Calculations on La6PtSe2S3 in C2/m with r2SCAN+rVV10 yield a mean Bader charge (La) of 1.58 e, a mean Bader charge (Pt) of -1.92 e, a mean Bader charge (Se) of -1.47 e and a mean Bader charge (S) of -1.54 e.
Calculations on orthorhombic GeSi2O6 in C222 with DFT (PBEsol) yield a mean electron effective mass of 0.54 m_e.
With r2SCAN meta-GGA, we obtain for Cu2BeGeS4 in I-42m a mean linear thermal expansion (1000 K) of 11.4 ppm/K.
With r2SCAN meta-GGA, we obtain for tetragonal ScAgIn2 in P4/mmm a nearest neighbours (Ag–In) of 3.08 Å and a nearest neighbours (Sc–In) of 3.08 Å.
Calculations on orthorhombic CdZnHg2STe3 in Amm2 with Stillinger-Weber (force field) yield a lowest optical phonon at the zone centre (negative if imaginary) of 43.98 cm⁻¹.
With r2SCAN+rVV10, we obtain for a Ta2GaC(0001) (P6_3/mmc)/CaI2(0001) (P-3m1) stack (remark: this method failed a lab check: work of separation) a work of separation of 0.46 J/m².
Calculations on orthorhombic SrLaAgTe3 in Pnma with r2SCAN+rVV10 yield a shear modulus of 19 GPa and a Young's modulus of 48 GPa.
With DFT (PBEsol), we obtain for a film with its surfaces parallel to the (100) planes of gadolinium vanadate (GdVO4) (about 7 Å thick, with S for the outermost O) an ionization energy of 6.3 eV.
Calculations on monoclinic Ti4AlSn in C2/m with r2SCAN meta-GGA yield a states at the Fermi level per eV per atom of its element (Ti 3d) of 0.74, a states at the Fermi level per eV per atom of its element (Al 3p) of 0.14, a states at the Fermi level per eV per atom of its element (Sn 5s) of 0.009 and a states at the Fermi level per eV per atom of its element (Sn 5p) of 0.12.
With r2SCAN meta-GGA, we obtain for monoclinic La2ScRhO6 in P2_1/c (at 300 K) a lattice thermal conductivity of 4.9 W/(m K), an isotopically pure lattice thermal conductivity of 4.9 W/(m K), a lattice thermal conductivity in 100 nm grains of 3.0 W/(m K), a lattice thermal diffusivity of 1.9 mm²/s, an isochoric heat capacity of 2.60 MJ/(m³ K) and a heat capacity weighted anharmonic linewidth percent of frequency of 2.2.
Calculations on Ti3Mg2 in R-3m (-0.8% biaxial strain in the (0001) plane) with EAM (force field) yield a lowest optical phonon at the zone centre (negative if imaginary) of 161.4 cm⁻¹.
With r2SCAN meta-GGA, we obtain for orthorhombic Ca2Co(CN)2 in Ibam a Curie Weiss temperature of 32 K.